Crystal	Symmetry	System	expt.	Theory	Result
Bi2Te2O7	C2/m, No. 12	-1% strain applied along the [100] axis	-	r2SCAN	lattice parameter a 8.080 angstrom; length of lattice vector b 7.850 angstrom; lattice parameter c 5.906 angstrom; mass density 7.034 g/cc; mean NN distance 2.016 angstrom; shortest center-to-vertex distance in the Te coordination polyhedron 1.898 angstrom
alpha-barium borate	-	-	-	r2SCAN	band center of the strongest IR absorption 1252 1/cm; intensity of the strongest IR band 2085 km/mol; total intensity of the IR-active modes 5351 km/mol; ω_LO,max 1509 1/cm
SrMg2Bi2	P-3m1, No. 164	-	-	HSE06	calculated VBM–CBM gap 1.1 eV
6H-SiC	P63mc	at 7.5 GPa	SiC (3C, F-43m) at ambient pressure: smallest direct gap 6.0 eV (298 K)	DD-RSH-CAM	calculated E_g^dir 4.403 eV